Q: What does r2SCAN+U give for MnF3 [Pm-3m]?
A: The total spin moment per formula unit is 4.0 μB.

Q: What does r2SCAN+D4 give for orthorhombic RhTeCl [No. 59]?
A: The net magnetisation is 0.00 μB per formula unit.

Q: What does r2SCAN meta-GGA give for tetragonal ZrMoO<sub>4</sub> [No. 113] (remark: the magnetic order is undecided)?
A: The net moment per formula unit is 0.00 μB.

Q: What does r2SCAN+rVV10 give for orthorhombic MnSn<sub>2</sub>SbTe<sub>5</sub> [No. 36]?
A: The total magnetization per formula unit is 0.00 μ_B.

Q: What does rev-vdW-DF2 give for triclinic Te<sub>2</sub>Br [No. 2]?
A: The magnetic moment per formula unit is 0.00 μB.

Q: What does rVV10+SOC give for VPtS2Se2 [Pm] (remark: another spin order may be lower)?
A: The magnetic moment per formula unit is 0.99 μB.

Task: estimate the HSE06 hybrid DFT result for CoNi2Zn [P4/mmm] (remark: other calculations of this phase find no net moment).
Answer: total magnetic moment 2.89 μB/formula unit

Q: What does r2SCAN+D4 give for tetragonal LiCeNSe [No. 129]?
A: The total magnetization per formula unit is 0.00 μ_B.

Task: estimate the r2SCAN meta-GGA result for RbBaBr3 [Pnma].
Answer: total spin moment 0.00 μB per formula unit

Task: estimate the HSE06 hybrid DFT result for monoclinic FePd<sub>2</sub>Ni<sub>5</sub> [No. 12] (remark: another spin order may be lower).
Answer: total magnetic moment 7.90 μB/formula unit

Q: What does HSE06 hybrid DFT give for monoclinic ZnAsP [No. 4]?
A: The magnetic moment per formula unit is 0.00 μB.

Task: estimate the r2SCAN meta-GGA result for tetragonal BeSiAs<sub>2</sub> [No. 115].
Answer: total magnetic moment 0.00 μB/formula unit

Q: What does vdW-DF-cx give for kagome Fe3Sn2 [R-3m]?
A: The magnetic moment per formula unit is 6.06 μB.

Task: estimate the r2SCAN meta-GGA result for rhombohedral Li<sub>2</sub>AgGe [No. 166].
Answer: magnetic moment 0.00 μB per formula unit

Task: estimate the r2SCAN meta-GGA result for rhombohedral K<sub>2</sub>Cu<sub>3</sub>CdF<sub>12</sub> [No. 166].
Answer: magnetic moment per formula unit 1.4 μB

Task: estimate the r2SCAN meta-GGA result for trigonal Cu<sub>2</sub>SeS [No. 156].
Answer: magnetic moment 0.00 μB/formula unit

Q: What does HSE06 hybrid DFT give for cubic TlCoF<sub>6</sub> [No. 225]?
A: The net magnetic moment is 0.00 μB/formula unit.

Q: What does r2SCAN meta-GGA give for orthorhombic MnTe<sub>2</sub> [No. 58]?
A: The total spin moment is 0.00 μB/formula unit.

Task: estimate the r2SCAN meta-GGA result for tetragonal NaB<sub>4</sub>P<sub>5</sub> [No. 115].
Answer: total spin moment 0.00 μB per formula unit

Task: estimate the r2SCAN meta-GGA result for monoclinic Bi<sub>2</sub>CrNiO<sub>6</sub> [No. 15] (remark: another spin order may be lower).
Answer: magnetic moment per formula unit 4.0 μB

Task: estimate the r2SCAN meta-GGA result for orthorhombic Ti<sub>2</sub>Si<sub>3</sub> [No. 69].
Answer: total magnetic moment 0.00 μB per formula unit

Q: What does r2SCAN+rVV10 give for monoclinic Ta<sub>2</sub>O<sub>4</sub>(CO<sub>3</sub>) [No. 14]?
A: The net magnetisation is 0.00 μB per formula unit.

Task: estimate the HSE06 hybrid DFT result for rhombohedral MnZnO<sub>3</sub> [No. 155].
Answer: total magnetization per formula unit 0.00 μ_B

Q: What does r2SCAN meta-GGA give for Zr16Si4C5N15 [P3m1]?
A: The total spin moment is 0.00 μB per formula unit.